{"compound": "tetragonal ClOY", "system": "at T = 600 K", "method": "DFT (r2SCAN)", "median speed (heat carriers along the worst direction) [km/s]": 1.8, "median lifetime (heat carriers along the worst direction) [ps]": 1.0}
{"compound": "Ca2Cs3NpS6", "space_group": "C2/m", "method": "r2SCAN+rVV10", "mean Bader charge (Cs) [e]": 0.78, "mean Bader charge (Ca) [e]": 1.52, "mean Bader charge (Np) [e]": 2.08, "mean Bader charge (S) [e]": -1.25}
{"compound": "Ba3N8O6P6", "space_group": "P-3", "system": "S_{N}, Wyckoff site 6g, x = 0.02, y = 0.33, z = 0.4", "method": "r2SCAN with HSE06 band edges", "zero phonon line (hole capture at charge -1) [eV]": 3.51, "relaxation energy (hole capture at charge -1) [eV]": 1.46, "mean phonon energy (hole capture at charge -1) [meV]": 62, "lower bound on the Huang Rhys factor (hole capture at charge -1)": 23.5, "classical barrier to nonradiative capture (hole capture at charge -1) [eV]": 0.71, "emission peak if radiative (hole capture at charge -1) [eV]": 2.04}
{"compound": "Al3PdPr3Pt2", "space_group": "P-62m", "method": "DFT (r2SCAN)", "spread of the superconducting gap over the Fermi surface in r2SCAN [%]": 31, "coherence length without defects in r2SCAN [nm]": 264, "London penetration depth without defects [nm]": 73, "product of λ and the phonons' mean square energy in r2SCAN [meV²]": 129, "logarithmic mean energy of the phonons that couple in r2SCAN [meV]": 11.4}
{"compound": "Al2O6ScY", "space_group": "R-3", "method": "HSE06+BSE", "binding energy of the lowest direct exciton [eV]": 1.128, "energy of the lowest bright exciton [eV]": 5.736, "refractive index at 589 nm with excitons": 1.959}
{"compound": "Li3NdSe6Tm2", "space_group": "C2/m", "method": "DFT (r2SCAN)", "nearest neighbours (Li–Se) [Å]": 2.76, "nearest neighbours (Tm–Se) [Å]": 2.82, "nearest neighbours (Nd–Se) [Å]": 2.93}
{"compound": "Al4Sb3As", "space_group": "P-43m", "system": "As vacancy", "method": "r2SCAN+rVV10 with HSE06 band edges", "remark": "further charges may be stable", "zero phonon line (hole capture at charge 0) [eV]": 0.76, "relaxation energy (hole capture at charge 0) [eV]": 0.38, "mean phonon energy (hole capture at charge 0) [meV]": 17, "lower bound on the Huang Rhys factor (hole capture at charge 0)": 21.8, "classical barrier to nonradiative capture (hole capture at charge 0) [eV]": 0.09, "emission peak if radiative (hole capture at charge 0) [eV]": 0.37}
{"compound": "(110)-oriented MgO6Pb2Te surface", "space_group": "Fm-3m", "system": "terminated by 2 O, with Pb2MgTeO2 beneath", "method": "DFT (r2SCAN)", "surface energy [J/m2]": 0.90}
{"compound": "OSnTi3", "space_group": "Cmcm", "method": "Eliashberg theory (on r2SCAN's linear response, with PBEsol's spin-orbit correction)", "Sommerfeld coefficient γ in r2SCAN, with any correction for spin-orbit coupling [mJ/(mol K²)]": 15.05, "superconducting temperature by anisotropic Eliashberg theory in r2SCAN, with any correction for spin-orbit coupling [K]": 8.7, "electron-phonon coupling λ": 0.83, "superconducting temperature by isotropic Eliashberg theory in r2SCAN, with any correction for spin-orbit coupling [K]": 7.6, "spread of the superconducting gap over the Fermi surface in r2SCAN, with any correction for spin-orbit coupling [%]": 89, "London penetration depth without defects in r2SCAN, with any correction for spin-orbit coupling [nm]": 83}
{"compound": "Co3FeNi4", "space_group": "Cm", "method": "EAM (force field)", "bulk modulus [GPa]": 172}
{"compound": "Ca2FeGa4Ir3", "space_group": "P-4m2", "method": "DFT (r2SCAN)", "volume [Å³/atom]": 17.9}
{"compound": "CTa2Zn", "space_group": "R-3m", "method": "r2SCAN+SOC", "density of states within about 0.2 eV of the Fermi level [states/eV per atom]": 0.203, "mean Fermi velocity [10⁵ m/s]": 3.735}
{"compound": "CdMgO6Ti2", "space_group": "R3", "method": "hybrid DFT (HSE06)", "calculated band gap [eV]": 4.84}
{"compound": "PuSe4Tl2U", "space_group": "P2/m", "method": "r2SCAN+rVV10", "largest spin moment within a sphere [μB]": 4.91}
{"compound": "non-crystalline Zr22Sr19.5O48.6N9.9", "method": "r2SCAN+rVV10", "remark": "a learned potential made the glass", "mean Born charge (N) [e]": -2.98, "mean Born charge (O) [e]": -2.43, "mean Born charge (Sr) [e]": 2.52, "mean Born charge (Zr) [e]": 4.48}
{"compound": "Cd2HgMgS4", "space_group": "I-42m", "method": "B3LYP+SOC", "calculated band gap [eV]": 2.43}
{"compound": "TiAu8", "space_group": "I4/mmm", "method": "EAM (force field)", "volume [Å³/atom]": 17.2}
{"compound": "DyAgSn", "space_group": "P63mc", "method": "DFT (r2SCAN)", "mean on site force constant (Dy) [N/m]": 97, "mean on site force constant (Ag) [N/m]": 78, "mean on site force constant (Sn) [N/m]": 120}
{"compound": "SSeSi", "space_group": "Ima2", "system": "(010) plane strained biaxially by +1%", "method": "r2SCAN+D3(BJ)", "energy relative to the unstrained cell [meV/atom]": 0.891, "mean in-plane stress, positive in tension [GPa]": 0.541}
{"compound": "YCoS3", "space_group": "Pnma", "method": "DFT (r2SCAN)", "shear modulus [GPa]": 54.1, "Young's modulus [GPa]": 138, "Poisson ratio": 0.27, "density [g/cm³]": 4.77, "hydrostatic bulk modulus [GPa]": 96.1, "universal anisotropy index": 1.7}
{"compound": "olivine Fe2GeS4", "system": "at T = 600 K", "method": "DFT (r2SCAN)", "cubic forces at classical thermal displacements percent of harmonic": 27, "four phonon percent of heat carrying phonons scattering": 14, "tunnelling percent of conductivity": 27}
{"compound": "Pt2Te3", "space_group": "R-3m", "method": "DFT (LDA)", "formation energy [eV/atom]": -0.40}
{"compound": "rutile O2Sn", "system": "nearest-neighbor Zn_{Sn}–In_{Sn} pair", "method": "hybrid DFT (HSE06)", "binding energy (positive if they attract) (In_Sn(-1) + Zn_Sn(-1) → In_Sn–Zn_Sn(-2)) [eV]": -0.05, "binding energy (positive if they attract) (In_Sn(-1) + Zn_Sn(-2) → In_Sn–Zn_Sn(-3)) [eV]": -0.75}
{"compound": "F7InPd2", "space_group": "C222_1", "method": "DFT (r2SCAN)", "volume [Å³/atom]": 14.1}